DFT results

We ran DFT (PBEsol) on TaRh in P21/m and found that its relative total energy (P4/mmm phase taken as zero) is 13.32 meV per atom, its Poisson's ratio (Hill) is 0.347, its vL (polycrystal) is 4.895 km/s, its speed of sound (shear waves, polycrystal) is 2.366 km/s and its elastic Debye temperature θD is 317.3 K.